Computed values

Compound & Space group & Functional & Result \\
\hline
Heusler Co2FeGe & Fm-3m & DFT (r2SCAN) & total spin moment 6.01 μB per formula unit \\
Rh3Pd3In2Si & P-62m & DFT (r2SCAN) & magnetic moment 0.00 μB per formula unit \\
InAl3P4 & P-43m & hybrid DFT (HSE06) & total magnetic moment 0.00 μB/formula unit \\
Bi4Ru6O19 & P1 & DFT (r2SCAN) & total magnetic moment 0.00 μB per formula unit \\